Q: What does r²SCAN give for GaTaO₄ (Pna2₁, no. 33)?
A: The electric field gradient Vzz at Ga is 4.29 ×10²¹ V/m², the EFG asymmetry parameter η at the Ga site is 0.13, the magnitude of the Ga quadrupole coupling constant is 17.8 MHz, the highest NQR transition frequency for Ga is 8.90 MHz, the electric field gradient Vzz at Ta is 20.9 ×10²¹ V/m² and the EFG asymmetry parameter η at the Ta site is 0.58.

Q: What does r2SCAN+rVV10 give for C₆H₈N₂NiO₄S (Cmcm, no. 63)?
A: The electric field gradient Vzz at N is -5.51 ×10²¹ V/m², the EFG asymmetry parameter η at the N site is 0.44, the magnitude of the N quadrupole coupling constant is 2.72 MHz, the highest NQR transition frequency for N is 2.34 MHz, the electric field gradient Vzz at Ni is 1.62 ×10²¹ V/m² and the EFG asymmetry parameter η at the Ni site is 0.57.

Q: What does r²SCAN give for Sr₂Ca₃Mg₂ (Cmmm, no. 65)?
A: The electric field gradient Vzz at Sr is -0.74 ×10²¹ V/m², the EFG asymmetry parameter η at the Sr site is 0.55, the magnitude of the Sr quadrupole coupling constant is 5.45 MHz, the highest NQR transition frequency for Sr is 0.886 MHz and the electric field gradient Vzz at Mg is 0.03 ×10²¹ V/m².

Task: estimate the r²SCAN result for NbCoNi₆ (C2/m, no. 12).
Answer: electric field gradient Vzz at Nb -1.58 ×10²¹ V/m², EFG asymmetry parameter η at the Nb site 0.13, magnitude of the Nb quadrupole coupling constant 12.2 MHz, highest NQR transition frequency for Nb 2.03 MHz, electric field gradient Vzz at Co 4.61 ×10²¹ V/m² and EFG asymmetry parameter η at the Co site 0.24

Q: What does r²SCAN give for HfRhPtIn (I4̄m2, no. 119)?
A: The electric field gradient Vzz at In is 2.74 ×10²¹ V/m², the EFG asymmetry parameter η at the In site is 0.00, the magnitude of the In quadrupole coupling constant is 51.2 MHz and the highest NQR transition frequency for In is 8.53 MHz.

Task: estimate the r²SCAN result for HfTaN (C2/m, no. 12).
Answer: electric field gradient Vzz at Hf -4.64 ×10²¹ V/m², EFG asymmetry parameter η at the Hf site 0.27, magnitude of the Hf quadrupole coupling constant 378 MHz, highest NQR transition frequency for Hf 80.5 MHz, electric field gradient Vzz at Ta -6.48 ×10²¹ V/m² and EFG asymmetry parameter η at the Ta site 0.18

Task: estimate the r2SCAN+rVV10 result for Cs₂ReBr₆ (Fm3̄m, no. 225).
Answer: electric field gradient Vzz at Cs 0.039 ×10²¹ V/m², EFG asymmetry parameter η at the Cs site 0.00, magnitude of the Cs quadrupole coupling constant 0.0033 MHz, highest NQR transition frequency for Cs 0.0007 MHz, electric field gradient Vzz at Br 32.1 ×10²¹ V/m² and EFG asymmetry parameter η at the Br site 0.01

Q: What does r²SCAN give for Mg₃RhIn₃Ge₂ (P6̄2m, no. 189)?
A: The electric field gradient Vzz at In is 6.84 ×10²¹ V/m², the EFG asymmetry parameter η at the In site is 0.71, the magnitude of the In quadrupole coupling constant is 128 MHz and the highest NQR transition frequency for In is 20.4 MHz.

Q: What does r²SCAN give for La2Rh3Al5 (Ibam)?
A: The electric field gradient Vzz at La is 3.47 ×10²¹ V/m², the EFG asymmetry parameter η at the La site is 0.95, the magnitude of the La quadrupole coupling constant is 17.3 MHz and the highest NQR transition frequency for La is 3.34 MHz.

Task: estimate the r²SCAN result for Ta₆MnRu (I4/mmm, no. 139).
Answer: electric field gradient Vzz at Mn -4.14 ×10²¹ V/m², EFG asymmetry parameter η at the Mn site 0.00, magnitude of the Mn quadrupole coupling constant 33.0 MHz, highest NQR transition frequency for Mn 9.91 MHz, electric field gradient Vzz at Ru -4.01 ×10²¹ V/m² and EFG asymmetry parameter η at the Ru site 0.00

Q: What does r2SCAN+U+rVV10 give for CsBaMn₂I₈ (P3̄, no. 147)?
A: The electric field gradient Vzz at Cs is 0.43 ×10²¹ V/m², the EFG asymmetry parameter η at the Cs site is 0.00, the magnitude of the Cs quadrupole coupling constant is 0.036 MHz, the highest NQR transition frequency for Cs is 0.008 MHz, the electric field gradient Vzz at Ba is -6.02 ×10²¹ V/m² and the EFG asymmetry parameter η at the Ba site is 0.00.

Q: What does r2SCAN+rVV10 give for ordered Cd₀.₇₅Zn₀.₂₅Te (P4̄3m, no. 215)?
A: The electric field gradient Vzz at Cd is 2.36 ×10²¹ V/m², the EFG asymmetry parameter η at the Cd site is 0.00, the electric field gradient Vzz at Zn is 0.00 ×10²¹ V/m², the electric field gradient Vzz at Te is 4.13 ×10²¹ V/m² and the EFG asymmetry parameter η at the Te site is 0.00.

Task: estimate the r²SCAN result for Sc2Fe2B2C (C2/m).
Answer: electric field gradient Vzz at Sc -1.63 ×10²¹ V/m², EFG asymmetry parameter η at the Sc site 0.50, magnitude of the Sc quadrupole coupling constant 8.65 MHz, highest NQR transition frequency for Sc 1.80 MHz, electric field gradient Vzz at Fe -1.82 ×10²¹ V/m² and EFG asymmetry parameter η at the Fe site 0.58

Task: estimate the r²SCAN result for Sc₂Hf₃Al (Cmmm, no. 65).
Answer: electric field gradient Vzz at Sc 0.14 ×10²¹ V/m², EFG asymmetry parameter η at the Sc site 1, magnitude of the Sc quadrupole coupling constant 0.738 MHz, highest NQR transition frequency for Sc 0.141 MHz, electric field gradient Vzz at Al 0.64 ×10²¹ V/m² and EFG asymmetry parameter η at the Al site 0.07

Task: estimate the r²SCAN result for MgIrIn₄ (I4/mcm, no. 140).
Answer: electric field gradient Vzz at Mg -3.34 ×10²¹ V/m², EFG asymmetry parameter η at the Mg site 0.00, magnitude of the Mg quadrupole coupling constant 16.1 MHz, highest NQR transition frequency for Mg 4.82 MHz, electric field gradient Vzz at In -11.5 ×10²¹ V/m² and EFG asymmetry parameter η at the In site 0.73

Q: What does r²SCAN give for Mg₃Zr₂Ti₂ (Cmmm, no. 65)?
A: The electric field gradient Vzz at Zr is -2.48 ×10²¹ V/m², the EFG asymmetry parameter η at the Zr site is 0.71, the magnitude of the Zr quadrupole coupling constant is 10.5 MHz, the highest NQR transition frequency for Zr is 2.92 MHz, the electric field gradient Vzz at Ti is 0.60 ×10²¹ V/m² and the EFG asymmetry parameter η at the Ti site is 0.47.